Calculated properties

Q: What does r2SCAN give for the Ba-Sr-Ag compound Ba3Sr4Ag2 (C2/m)?
A: The cell volume per atom is 50 A^3/atom.

Q: What does LDA give for Li6PO5Cl (F-43m)?
A: The E_f is -2.4 eV atom⁻¹.

Q: What does r2SCAN+rVV10 give for Ag5Ge2Te7 (C2)?
A: The Bader partial charge averaged over Ag sites is 0.13 e, the Bader partial charge averaged over Ge sites is 0.44 e and the Bader partial charge averaged over Te sites is -0.22 e.

Task: estimate the r2SCAN result for the (100) surface plane of manganese aluminum carbide (Mn3AlC) (Pm-3m) (terminated by Mn2C over MnAl and, on the other side, terminated by MnAl over Mn2C).
Answer: surface energy averaged over both terminations 1.67 J/m² and directionally averaged mean tensile surface stress f 2.0 N/m

Task: estimate the r2SCAN result for Pd7Bi2SbAs2 (I4/mmm).
Answer: density of states at the Fermi level with spin-orbit coupling 0.46 per eV per atom

Task: estimate the r2SCAN+rVV10 and r2SCAN result for Ba2MgAs2 (Ibam).
Answer: effective LO phonon energy ħω_LO 20 meV

Q: What does r2SCAN give for Rb2IrClBr5 (I4mm)?
A: The density of states within about 0.4 eV of the Fermi energy is 0.548 states/eV per atom, the spin polarisation near the Fermi level is -53.73 % and the maximum spin magnetic moment on a single atom is 0.601 μ_B.

Q: What does r2SCAN give for CrB-type strontium monogermanide (Cmcm)?
A: The absorption cross section per particle volume (C_abs/V) for a small sphere immersed in water, 400 to 700 nm is 9.1 μm²/μm³ and the absorption cross section per particle volume (C_abs/V) for a small sphere immersed in water, 700 to 1350 nm is 7.2 μm²/μm³.

Task: estimate the r2SCAN result for neodymium platinum silicide (NdPtSi) (I4_1md).
Answer: interband ε_2 at 0.5 eV 57, interband ε_2 at 0.75 eV 51, interband ε_2 at 1 eV 38, interband ε_2 at 1.25 eV 22, interband ε_2 at 1.5 eV 21 and interband ε_2 at 2 eV 13

Task: estimate the r2SCAN+D3(BJ)-ATM result for francium gold selenide (FrAuSe) (Cmcm).
Answer: softest optical mode frequency at q = 0 (negative if unstable) 19.45 cm^-1, average ε_∞ 4.527 and directionally averaged long-wavelength refractive index 2.128

Q: What does r2SCAN give for SnGeO4 (Cmmm)?
A: The highest polar longitudinal optical phonon frequency is 821 cm^-1.

Q: What does r2SCAN+U give for Fe(BF4)F (C2/c) (remark: has imaginary modes; without LO-TO splitting)?
A: The highest optical phonon frequency at Γ is 1098 cm^-1.

Q: What does r2SCAN with HSE06 band edges give for TiSi on In2AsP(110) (remark: this method failed a lab check: a barrier's change between two contacts on one III–V crystal; this method failed a lab check: a barrier's change between two nitrides or other such compounds on Si or Ge)?
A: The n-type Schottky barrier is -0.07 eV and the p-type Schottky barrier is 0.82 eV.

Task: estimate the HSE06 result for Ca2CuFeO3S(001) (P4/nmm) (terminated by half a layer of Cu over S, from the bulk band edges).
Answer: surface ionization potential (IP) 5.7 eV

Task: estimate the r2SCAN+rVV10 result for platinum titanium fluoride (PtTiF7) (I4/mmm).
Answer: cell volume per atom 13 A^3/atom

Task: estimate the r2SCAN result for the (012) surface plane of scandium zirconium oxide (ScZr9O20) (P1) (terminated by Zr5O10 over ScZr4O10 and, on the other side, terminated by ScZr4O10 over Zr5O10).
Answer: surface energy averaged over both terminations 1.40 J/m² and directionally averaged mean tensile surface stress f 3.3 N/m